Computed values

At the DFT-r2SCAN level, the Rh-Ir-Zn compound Rh5Ir2Zn in I4/mmm shows a cell volume of 221.4 Å³ and a number of formula units Z of 2.